cesium lithium barium iodide CsLiBaI4 in #11 by r²SCAN+rVV10 → E_above_hull 22 meV atom⁻¹, cohesive energy (E_coh) 3.28 eV per atom, calculated density 4.35 g/cm^3, ΔE_f with SOC -1.775 eV per atom
AuBS2 in #15 by r²SCAN+rVV10 → E_above_hull 74 meV atom⁻¹, cohesive energy (E_coh) 4.33 eV per atom, calculated density 5.45 g/cm^3, ΔE_f with SOC -0.253 eV per atom
FeCr2V3(PO4)6 in #1 by r²SCAN+U → E_above_hull 56 meV atom⁻¹, calculated density 3.47 g/cm^3
ordered K2CuSb0.5As0.5 in #38 by r²SCAN+rVV10 → E_above_hull 12 meV atom⁻¹, cohesive energy (E_coh) 2.65 eV per atom, calculated density 3.38 g/cm^3, ΔE_f with SOC -0.420 eV per atom
C15H9BrN2O3S in #2 by r²SCAN+rVV10 → E_above_hull 381 meV atom⁻¹, cohesive energy (E_coh) 5.19 eV per atom, calculated density 1.84 g/cm^3
ordered Cd0.2Zn0.8Se in #160 by DFT-r2SCAN → E_above_hull 17 meV atom⁻¹, cohesive energy (E_coh) 2.78 eV per atom, calculated density 5.35 g/cm^3
Ca4SmO(BO3)3 in #8 by DFT-r2SCAN (remark: 4f levels left out) → E_above_hull 0.0 meV atom⁻¹, calculated density 3.69 g/cm^3
InSbF4 in #14 by r²SCAN+rVV10 → E_above_hull 171 meV atom⁻¹, cohesive energy (E_coh) 3.78 eV per atom, calculated density 4.95 g/cm^3, ΔE_f with SOC -2.270 eV per atom